## PdTeSe (space group #31)
DFT-r2SCAN results
elastic constant (C44): 22.5 GPa
elastic constant (C55): 21.1 GPa
elastic constant (C66): 11.4 GPa

## Ru2Al3 (space group #139), absolute temperature 300 K
DFT-r2SCAN results
frequency below which heat is carried (50%): 93 cm-1
frequency below which heat is carried (90%): 198 cm-1

## Hf6ON (space group #148)
DFT-r2SCAN results
colour CIELAB (L*): 75
colour CIELAB (a*): 0.00
colour CIELAB (b*): 1
colour CIELAB (C*): 1

## PtP2O7 (space group P-1)
DFT-r2SCAN results
electronic permittivity: 3.82
ionic permittivity: 2.41
refractive index: 1.95
birefringence: 0.210
reflectance below the gap: 0.104
electronic polarisability: 14.3 Å³ per formula unit

## Ca6Tl5Sn (space group Cmmm)
DFT-r2SCAN results
states at the Fermi level: 0.46 per eV per atom

## Rb2Mn3O4 (space group #15)
r2SCAN+U results
largest atomic moment: 3.98 μB
magnetisation: 0.00 T
lead of parallel spins over the best other order: -124 meV per magnetic atom

## Ca4TiN4 (space group #2), [001] axis strained uniaxially by -1%
DFT-r2SCAN results
longest distance from Ti to its first shell of neighbours: 1.968 Å
mean transverse strain: 0.334 %

## La2RuN3 (space group #71), double counting: fixed, bands: r2scan, kelvin: 600
r2SCAN+DMFT at 600 K with a fixed double counting, paramagnetic results
paramagnet's gap by DMFT: 0.0 eV
mass enhancement by DMFT: 1.40
electronic heat capacity coefficient γ by DMFT, per formula unit: 14.7 mJ/(mol K²)
paramagnet's largest lasting local moment along one axis by DMFT: 0.50 μB
largest instantaneous local moment along one axis by DMFT: 1.66 μB

## Y2RhSnSi (space group #12)
DFT-r2SCAN results
states at the Fermi level per eV per atom of its element (Y 4d): 0.72
states at the Fermi level per eV per atom of its element (Rh 4d): 0.47
states at the Fermi level per eV per atom of its element (Sn 5s): 0.015
states at the Fermi level per eV per atom of its element (Sn 5p): 0.20
states at the Fermi level per eV per atom of its element (Si 3p): 0.29

## spinel iron chromium sulfide
r2SCAN0 results
energy of formation: -1.19 eV per atom
experimental value: formation enthalpy -566.8 kJ/mol, or -0.8392 eV/atom (daubreelite, 298.15 K)

## ordered Rb0.5Li0.5F(110) slab (space group #15), top layer Li, then F, from the bulk band edges
DFT-HSE06 results
surface electron affinity: -0.27 eV

## beta-zinc pyrophosphate (space group #12), Eu_Zn defect
r2SCAN with HSE06 band edges results
emission width at 300 K (hole capture at charge 0): 0.60 eV